Calculated properties

crystal	symmetry	method	isochoric heat capacity (50 K) [J/(mol K)]	isochoric heat capacity (100 K) [J/(mol K)]	isochoric heat capacity (200 K) [J/(mol K)]	isochoric heat capacity (298 K) [J/(mol K)]	isochoric heat capacity (600 K) [J/(mol K)]	isochoric heat capacity (1000 K) [J/(mol K)]
monoclinic Ag₂F₃	C2/c	r2SCAN meta-GGA	46.5	77.5	105.0	114.5	122.0	123.5